* Mn4NiIrAl2 (space group P-4m2): r2SCAN 400–700 nm absorption cross section per volume of a sphere in water in the small-particle limit 13 μm²/μm³, 700–1350 nm absorption cross section per volume of a sphere in water in the small-particle limit 6.6 μm²/μm³
* Mg3Cu2In (space group P4/mmm), -0.75% biaxial strain in the (001) plane: MS0 cell volume per atom 17.4 Å³ per atom